Calculated properties

Li$_2$CrHf$_2$S$_6$ (C2/m, #12) was studied in r2SCAN, where its average Bader charge of Li equals 0.91 e, its average Bader charge of Cr equals 1.27 e, its average Bader charge of Hf equals 2.25 e and its average Bader charge of S equals -1.26 e.

CdBr$_2$(0001) [P6$_3$mc] [4H polytype] deposited on Ag$_2$BaSnS$_4$(010) [I222] was studied in r²SCAN+rVV10 with HSE06 band edges, where its VBM of CdBr$_2$ relative to Ag$_2$BaSnS$_4$ equals -2.50 eV and its CBM of CdBr$_2$ relative to Ag$_2$BaSnS$_4$ equals 0.0705 eV.

Within r2SCAN, CdZnGeO$_4$ (I2$_1$2$_1$2$_1$, #24) is found to have a calculated widest DOS gap near the Fermi level E$_F$ of 2.088 eV and a calculated electronic gap between occupied and empty levels of 2.088 eV.

SrLaTa$_2$O$_3$N$_3$ (P1, #1) was studied in r²SCAN + SOC, where its S$_{undoped}$(900 K) with DOS scattering equals -655 μV K⁻¹.

CuB2O4 (I-42d) (double counting: following, bands: r2scan, kelvin: 600) was studied in r²SCAN+DMFT at 600 K, where its spectral weight on magnetic ions normalised to the total at the poorer edge of the DMFT energy gap, assigned 0 if there is no gap or a broad band sets it equals 41 %.

Measurements on CdSiP2 (I-42d) find a band gap of 2.2 eV. Within DD-r²SCANH with spin-orbit coupling, CdSiP$_2$ chalcopyrite is found to have a calculated band gap of 2.09 eV.

Within PET-MAD-S 1.6+D3(BJ) (machine-learned potential), C3H5Br5NNb (Pna21) is found to have an enthalpy of formation of -0.56 eV per atom.

Within r2SCAN, Cu$_2$SBr$_2$ (C2/m, #12) is found to have an imaginary part of the interband dielectric function at 3 eV of 2.0 and an imaginary part of the interband dielectric function at 5 eV of 2.3.